With DFT-PBE, we obtain for Rb4BrF3 [Pm-3m] (remark: doubtful: the cell and its end members may not have kept one structure) an energy of mixing from RbF and RbBr in the Fm-3m structure of 136.4 meV/atom.